{"formula": "hexagonal Ga3 Pd2 Y1", "sg": "#191", "xc": "r²SCAN", "field gradient Vzz (Ga) [×10²¹ V/m²]": -7.20, "field gradient's asymmetry (Ga)": 0.10, "quadrupole coupling size (Ga) [MHz]": 29.8, "highest NQR line (Ga) [MHz]": 14.9}
{"formula": "orthorhombic As3 Ba2 Ni1", "sg": "#69", "xc": "r2SCAN+rVV10", "field gradient Vzz (Ni) [×10²¹ V/m²]": 5.06, "field gradient's asymmetry (Ni)": 0.12, "quadrupole coupling size (Ni) [MHz]": 19.8, "highest NQR line (Ni) [MHz]": 9.93}
{"formula": "rhombohedral Hf1 O12 Tl2 U3", "sg": "#166", "xc": "r²SCAN", "field gradient Vzz (Tl) [×10²¹ V/m²]": -6.34, "field gradient's asymmetry (Tl)": 0.00, "field gradient Vzz (U) [×10²¹ V/m²]": -22.7, "field gradient's asymmetry (U)": 0.09, "field gradient Vzz (Hf) [×10²¹ V/m²]": 1.40, "field gradient's asymmetry (Hf)": 0.00}
{"formula": "monoclinic Ca4 Ir1 Rh1", "sg": "#15", "xc": "r²SCAN", "field gradient Vzz (Rh) [×10²¹ V/m²]": -8.66, "field gradient's asymmetry (Rh)": 0.23}
{"formula": "orthorhombic Au1 Ba1 Ca1 Si3", "sg": "#69", "xc": "r²SCAN", "field gradient Vzz (Ba) [×10²¹ V/m²]": -3.28, "field gradient's asymmetry (Ba)": 0.47, "quadrupole coupling size (Ba) [MHz]": 18.7, "highest NQR line (Ba) [MHz]": 9.68, "field gradient Vzz (Ca) [×10²¹ V/m²]": -0.69, "field gradient's asymmetry (Ca)": 0.33}
{"formula": "monoclinic Cl3 Ge1 Tl1", "sg": "#11", "xc": "r2SCAN+rVV10", "field gradient Vzz (Tl) [×10²¹ V/m²]": 3.38, "field gradient's asymmetry (Tl)": 0.55, "field gradient Vzz (Ge) [×10²¹ V/m²]": -11.3, "field gradient's asymmetry (Ge)": 0.07, "quadrupole coupling size (Ge) [MHz]": 53.6, "highest NQR line (Ge) [MHz]": 8.92}
{"formula": "tetragonal Ir3 Rh1 Si4 Sr2", "sg": "#115", "xc": "r²SCAN", "field gradient Vzz (Sr) [×10²¹ V/m²]": 2.18, "field gradient's asymmetry (Sr)": 0.30, "quadrupole coupling size (Sr) [MHz]": 16.1, "highest NQR line (Sr) [MHz]": 2.66, "field gradient's asymmetry (Rh)": 0.00}
{"formula": "Zn4Ga5Al2", "sg": "Immm", "xc": "r²SCAN", "field gradient Vzz (Al) [×10²¹ V/m²]": -0.24, "field gradient's asymmetry (Al)": 0.96, "quadrupole coupling size (Al) [MHz]": 0.836, "highest NQR line (Al) [MHz]": 0.223}
{"formula": "tetragonal Co2 Fe1 Sc3", "sg": "#123", "xc": "r²SCAN", "field gradient Vzz (Fe) [×10²¹ V/m²]": -3.77, "field gradient's asymmetry (Fe)": 0.00, "field gradient Vzz (Co) [×10²¹ V/m²]": 0.84, "field gradient's asymmetry (Co)": 0.00, "quadrupole coupling size (Co) [MHz]": 8.50, "highest NQR line (Co) [MHz]": 1.82}
{"formula": "orthorhombic ordered Hf₀.₅Ti₀.₅Nb₃", "sg": "#65", "xc": "r²SCAN", "field gradient Vzz (Hf) [×10²¹ V/m²]": -3.21, "field gradient's asymmetry (Hf)": 0.17, "quadrupole coupling size (Hf) [MHz]": 262, "highest NQR line (Hf) [MHz]": 55.9, "field gradient Vzz (Ti) [×10²¹ V/m²]": 1.07, "field gradient's asymmetry (Ti)": 0.28}
{"formula": "Rb2NaLuCl6", "sg": "Fm-3m", "xc": "r2SCAN+rVV10", "field gradient Vzz (Rb) [×10²¹ V/m²]": 0.00, "field gradient Vzz (Na) [×10²¹ V/m²]": 0.00, "field gradient Vzz (Lu) [×10²¹ V/m²]": 0.00, "field gradient Vzz (Cl) [×10²¹ V/m²]": 3.45, "field gradient's asymmetry (Cl)": 0.00, "quadrupole coupling size (Cl) [MHz]": 6.82}
{"formula": "tetragonal Ir1 Ni2 W1", "sg": "#119", "xc": "r²SCAN", "field gradient Vzz (W) [×10²¹ V/m²]": -6.00, "field gradient's asymmetry (W)": 0.00}
{"formula": "triclinic Li2 Mo2 Np1 O10", "sg": "#2", "xc": "r2SCAN+U", "field gradient Vzz (Li) [×10²¹ V/m²]": -0.053, "field gradient's asymmetry (Li)": 0.67, "quadrupole coupling size (Li) [MHz]": 0.051, "highest NQR line (Li) [MHz]": 0.027, "field gradient Vzz (Mo) [×10²¹ V/m²]": 3.37, "field gradient's asymmetry (Mo)": 0.79}
{"formula": "Na3CrV2Te6", "sg": "C2/m", "xc": "r2SCAN+rVV10", "field gradient Vzz (Cr) [×10²¹ V/m²]": 1.70, "field gradient's asymmetry (Cr)": 0.86, "quadrupole coupling size (Cr) [MHz]": 6.15, "highest NQR line (Cr) [MHz]": 3.43, "field gradient Vzz (V) [×10²¹ V/m²]": -2.33, "field gradient's asymmetry (V)": 0.40}
{"formula": "orthorhombic Ba1 Na1 O9 P3", "sg": "#19", "xc": "r²SCAN", "field gradient Vzz (Na) [×10²¹ V/m²]": -0.93, "field gradient's asymmetry (Na)": 0.97, "quadrupole coupling size (Na) [MHz]": 2.33, "highest NQR line (Na) [MHz]": 1.34, "field gradient Vzz (Ba) [×10²¹ V/m²]": 7.43, "field gradient's asymmetry (Ba)": 0.89}
{"formula": "Ca2AlGeAs", "sg": "P21/m", "xc": "r²SCAN", "field gradient Vzz (Al) [×10²¹ V/m²]": 0.63, "field gradient's asymmetry (Al)": 0.68, "quadrupole coupling size (Al) [MHz]": 2.23, "highest NQR line (Al) [MHz]": 0.623, "field gradient Vzz (Ge) [×10²¹ V/m²]": 2.97, "field gradient's asymmetry (Ge)": 0.55}